Sr2Ag3ZnSn4 in P-4m2 / DFT (r2SCAN) / energy above hull 8 meV/atom / cohesive energy 3.05 eV/atom / states at Fermi level 0.34 per eV per atom / unenhanced Sommerfeld coefficient 8.1 mJ/(mol K²) / density 6.86 g/cm³ / formation energy with spin-orbit coupling -0.378 eV/atom
CaNiSi in C2/m / DFT (r2SCAN) / energy above hull 56 meV/atom / cohesive energy 4.34 eV/atom / states at Fermi level 0.51 per eV per atom / unenhanced Sommerfeld coefficient 3.63 mJ/(mol K²) / density 3.73 g/cm³
Bi2Sn3Te6 in R3m / r2SCAN+rVV10 / energy above hull 30 meV/atom / cohesive energy 3.02 eV/atom / states at Fermi level 0.10 per eV per atom / unenhanced Sommerfeld coefficient 2.6 mJ/(mol K²) / density 6.92 g/cm³ / formation energy with spin-orbit coupling -0.228 eV/atom
PdZnAl4 in I41/amd / DFT (r2SCAN) / energy above hull 0.0 meV/atom / cohesive energy 3.67 eV/atom / states at Fermi level 0.30 per eV per atom / unenhanced Sommerfeld coefficient 4.20 mJ/(mol K²) / density 4.52 g/cm³
Ca3Cu2Al4 in C2/m / DFT (r2SCAN) / energy above hull 78 meV/atom / cohesive energy 3.40 eV/atom / states at Fermi level 0.46 per eV per atom / unenhanced Sommerfeld coefficient 9.81 mJ/(mol K²) / density 3.00 g/cm³
Mg6ZnIn in P4/mmm / DFT (r2SCAN) / energy above hull 34 meV/atom / cohesive energy 1.82 eV/atom / states at Fermi level 0.38 per eV per atom / unenhanced Sommerfeld coefficient 7.12 mJ/(mol K²) / density 3.22 g/cm³
Y6C2O in C2/m / r2SCAN+rVV10 / energy above hull 54 meV/atom / cohesive energy 5.90 eV/atom / states at Fermi level 0.55 per eV per atom / unenhanced Sommerfeld coefficient 11.61 mJ/(mol K²) / density 4.86 g/cm³
Sc2Pd12Ge7 in P-6 / DFT (r2SCAN) / energy above hull 23 meV/atom / cohesive energy 4.65 eV/atom / states at Fermi level 0.29 per eV per atom / unenhanced Sommerfeld coefficient 14.3 mJ/(mol K²) / density 9.29 g/cm³
ZrPt4 in Imma / DFT (r2SCAN) / energy above hull 53 meV/atom / cohesive energy 6.54 eV/atom / states at Fermi level 0.57 per eV per atom / unenhanced Sommerfeld coefficient 6.70 mJ/(mol K²) / density 17.7 g/cm³ / formation energy with spin-orbit coupling -0.831 eV/atom
PtCu6Ga2 in C2/c / DFT (r2SCAN) / energy above hull 68 meV/atom / cohesive energy 4.00 eV/atom / states at Fermi level 0.30 per eV per atom / unenhanced Sommerfeld coefficient 6.30 mJ/(mol K²) / density 10.35 g/cm³ / formation energy with spin-orbit coupling -0.137 eV/atom
YPdAl4 in Cmcm / DFT (r2SCAN) / energy above hull 42 meV/atom / cohesive energy 4.40 eV/atom / states at Fermi level 0.31 per eV per atom / unenhanced Sommerfeld coefficient 4.38 mJ/(mol K²) / density 4.60 g/cm³
Sc8AsP3Se4 in R-3m / DFT (r2SCAN) / energy above hull 12 meV/atom / cohesive energy 5.29 eV/atom / states at Fermi level 0.41 per eV per atom / unenhanced Sommerfeld coefficient 15.4 mJ/(mol K²) / density 4.41 g/cm³